PET-MAD-S 1.6 (machine-learned potential) gives B2SbP (No. 115) a ΔE_mix vs. F-43m BP and F-43m BSb of 147.7 meV per atom.